CuTiSi2 (No. 129) by r²SCAN -> g(E_F) 0.47 per eV per atom
CuAgAu4Zn2 (R-3m) by r²SCAN -> wavelength at the reflectance minimum 440 nm, reflectivity at the dip 47 %
Sc2RhPtAl4 (Amm2) by r²SCAN -> average net Bader charge per Sc atom 1.59 e, average net Bader charge per Rh atom -3.77 e, average net Bader charge per Pt atom -3.99 e, average net Bader charge per Al atom 1.14 e
ScY6La5 (No. 12) by r²SCAN -> crystal density 5.07 g cm⁻³
Sc2IBr2 (C2/m) by r2SCAN+rVV10 -> average net Bader charge per Sc atom 1.07 e, average net Bader charge per I atom -0.67 e, average net Bader charge per Br atom -0.73 e
Zn3HgSe4 (No. 31), nitrogen-on-selenium substitution, site 4b at 0.24 0.66 0.36, in the growth that favours it most by r2SCAN+rVV10 with HSE06 band edges -> energy of formation for net charge +1 with the electron chemical potential at the VBM 3.90 eV, energy of formation for net charge 0 with the electron chemical potential at the VBM 3.80 eV, energy of formation for net charge -1 with the electron chemical potential at the VBM 3.86 eV
Th3Si2 (No. 127) by HSE06+D3 -> E_form -0.81 eV atom⁻¹; vs experimental value: formation enthalpy = -284.9 kJ/mol (tetragonal, 298 K)
InZnSr3 (No. 63) by HSE -> density of states within about 0.2 eV of the Fermi energy 0.522 states/eV per atom
Sn3BrF5 (No. 14) by r2SCAN with spin–orbit coupling -> spin splitting ΔE_VB 0.00 meV, k-linear spin-splitting coefficient of the valence band 0.00 eV Å, conduction-electron spin splitting 0.00 meV, coefficient α of the linear-in-k spin splitting in the conduction band 0.00 eV Å
Hf5C4O (No. 12) by r²SCAN -> g(E_F) 0.22 per eV per atom
Ca2IrNi (R3m), on the lattice of Sr2IrNi by HSEsol -> density of states within about 0.2 eV of the Fermi energy 0.563 states/eV per atom, average electron speed at the Fermi level 4.479 10⁵ m/s
Pd2Y4O (No. 11) by r²SCAN -> unscreened Drude plasma frequency ħω_p 2.12 eV, lowest unscreened intraband plasma energy over electric-field directions 1.69 eV, lowest plasmon excitation energy 10.83 eV, plasmonic FOM (−Re ε/Im ε) at 633 nm 0.39, total solar absorptance of an opaque surface 46 %, T_vis of a 10 nm film 46 %
Mg4HgSTe4 (No. 160) by HSE -> mean atomic volume 31.7 Å³ per atom
Na4FeI6F (F-43m) by r2SCAN+U+rVV10 -> average electron effective mass 1.80 m_0
CrPt2Au (P4/mmm) by r²SCAN -> magnetic moment 0.84 μ_B/atom
BaNi9As5 (P63/mmc) by r²SCAN -> ρλ along the worst axis 38.9 ×10⁻¹⁶ Ω m²
Al2PAs (Pmc21), +1% uniaxial strain along [100] by r²SCAN -> lowest zone-center optical phonon frequency (negative if imaginary) 80.94 cm-1, κ_l,avg (300 K) 48.48 W/m·K, orientation-averaged phonon thermal conductivity at 300 K for isotopically pure material 48.48 W/m·K
C8H6O6Pb (No. 2) by r2SCAN+rVV10 -> specific heat at constant volume at 298 K 0.577 J g⁻¹ K⁻¹
Mg2YGe (No. 123) by r²SCAN -> PDOS(E_F) of yttrium 4d orbitals per eV per atom of Y 0.73, PDOS(E_F) of germanium 4s orbitals per eV per atom of Ge 0.016, PDOS(E_F) of germanium 4p orbitals per eV per atom of Ge 0.15
Pbam Pb3O4(100)/P4_2/mnm SnO2(110) heterointerface by r2SCAN+rVV10 with HSE06 band edges -> VBO (Pb3O4 − SnO2) 1.80 eV, CBO (Pb3O4 − SnO2) 0.69 eV
C10H11NO2S (No. 2) by HSE -> calculated bandgap 4.53 eV
CaAu6Sn2 (P4/mmm) by r²SCAN -> average Bader volume of Ca 16.2 Å³, average Bader volume of Au 21.8 Å³, average Bader volume of Sn 23.8 Å³
NbTaV2N4 (No. 156) by HSE (remark: doubtful: it includes the strain energy of another functional's geometry) -> E_form -0.94 eV atom⁻¹
Au2BaSbAs (No. 11) by r2SCAN+rVV10 -> incompressibility 78 GPa